Calculated properties

- ordered Cd₀.₂Zn₀.₈Se (space group #119), migration of the Se interstitial, path: the easiest: r2SCAN on a learned potential's paths migration energy ΔE_m 0.31 eV
- Al2 O3 (space group #12), migration of the Ta interstitial, θ-phase, +2 charge state, unpaired electrons: 1: r2SCAN migration energy (E_m) parallel to [0 0 1] 1.66 eV, 3D migration energy E_m (upper bound) 2.65 eV
- F3 Y1, F vacancy hopping, orthorhombic, +1 charge state: CCSD(T) embedded in RPA+ (remark: not checked against measurements) single-hop energy barrier at the third-shortest hop distance of 2.58 Å 0.29 eV
- Ga1 N1 (space group #186), migration of the Li interstitial, wurtzite, +1 charge state: r2SCAN migration energy (E_m) parallel to [0 0 1] 1.18 eV, 3D migration energy E_m (upper bound) 1.36 eV
- Ge (space group #227), migration of the Ca interstitial, diamond-cubic, +2 charge state: r2SCAN 3D migration barrier 1.41 eV
- Ge1 O2 (space group #136), migration of the Li interstitial, rutile, +1 charge state: r2SCAN migration energy (E_m) parallel to [0 0 1] 0.00 eV, 3D migration energy E_m (upper bound) 2.46 eV
- Se2 W1 (space group #194), migration of the Br interstitial, bulk 2H, -1 charge state: HSE06 (remark: r2SCAN's barrier changed by -0.36 eV from the smaller supercell to the larger, so it may not be converged in the cell's size) energy barrier for migration within the (0 0 1) plane 1.67 eV
- La2 O3 (space group #164), migration of the Fe interstitial, hexagonal, +1 charge state, unpaired electrons: 3: HSE06 energy barrier for migration within the (0 0 1) plane 0.77 eV
- In1 S1 (space group #58), migration of the S interstitial, path: the easiest: HSE06 on a learned potential's paths migration energy ΔE_m 1.04 eV
- CdI2-type HfS₂, S vacancy hopping, ion charge: -2, path: the easiest: HSE06 on a learned potential's paths migration energy ΔE_m 1.70 eV
- O1 Zn1, migration of the Ti interstitial, wurtzite, +4 charge state: RPA+ on HSE06's orbitals (remark: In r2SCAN a form with the displaced host atom further from the guest, or the host further rearranged, lies up to 0.5 eV below the lowest compact form; this method missed its lab check) (0 0 1) in-plane migration barrier 1.47 eV
- WS2, H migration by the interstitial mechanism, bulk 2H, charge +1: HSE06 (remark: this method missed its lab check) (0 0 1) in-plane migration barrier 0.29 eV
- Al1 N1 (space group #186), migration of the Sn interstitial, wurtzite, neutral: r2SCAN (remark: r2SCAN's barrier changed by +0.33 eV from the smaller supercell to the larger, so it may not be converged in the cell's size) energy barrier for migration within the (0 0 1) plane 1.25 eV, 3D migration energy E_m (upper bound) 1.66 eV
- Si, migration of the K interstitial, diamond-cubic, +1 charge state: RPA+ on r2SCAN's orbitals 3D migration barrier 1.51 eV
- As1 Ga1 (space group #216), Vac_Ga-mediated Mg_Ga diffusion, zinc-blende, -4 charge state: HSE06 (remark: The guest and the vacancy have formal charges of one sign, so they may repel, and be kept together only by the definition; In r2SCAN a form with the empty site further from the guest, or the host further rearranged, lies up to 0.2 eV below the lowest compact form; The r2SCAN search in 216 sites also met a path whose top is at only about 1.8 eV) 3D migration barrier 2.11 eV, highest saddle-point energy for solute jumps 1.02 eV
- Ga1 Sb1, migration of the La interstitial, zinc-blende, +3 charge state: RPA+ on r2SCAN's orbitals 3D migration barrier 1.89 eV
- I1 Li1, Li vacancy hopping, rock-salt, -1 charge state: RPA+ on r2SCAN's orbitals migration energy for a single jump over the shortest distance (4.26 Å) 0.27 eV
- N4 Si3, migration of the La interstitial, β-phase, +3 charge state: CCSD(T) embedded in RPA+ (remark: this method missed its lab check) energy barrier to migration along [0 0 1] 0.35 eV